First-principles data

When MgReC2 (space group R-3m) is calculated with DFT-r2SCAN, the unit cell volume (hexagonal axes, Z = 3) is 125.4 Å³ and the volume per atom is 10.45 Å³. We ran DFT-PBEsol on tetragonal LiFeP (space group P4/nmm) and found that its unit cell volume is 77.52 Å³ and its number of formula units Z is 2.